Crystal & Symmetry & Method & Result \\
\hline
C16H18N2S2 & P21/c & r²SCAN+rVV10 & mean Bader basin volume (C) 9.9 Å³; mean Bader basin volume (H) 6.7 Å³; mean Bader basin volume (N) 15.7 Å³; mean Bader basin volume (S) 25.1 Å³ \\
BaLa5P6 & C2/m & r²SCAN+rVV10 & mean Bader basin volume (Ba) 26.2 Å³; mean Bader basin volume (La) 22.8 Å³; mean Bader basin volume (P) 34.0 Å³ \\
Pd4AuZn3 & P4/mmm & r²SCAN & mean Bader basin volume (Pd) 16.2 Å³; mean Bader basin volume (Au) 18.3 Å³; mean Bader basin volume (Zn) 11.1 Å³ \\
Ta6Mo5Ir & Immm, #71 & r²SCAN & mean Bader basin volume (Ta) 14.8 Å³; mean Bader basin volume (Mo) 17.4 Å³; mean Bader basin volume (Ir) 21.9 Å³ \\